zinc-blende HgSe was studied in rev-vdW-DF2, where its volume of the unit cell (Z = 4) equals 240.6 Å³.
cubic CoMgSb (F-43m, no. 216) was studied in DFT-PBEsol, where its volume of the unit cell equals 213.6 Å³ and its number of formula units Z equals 4.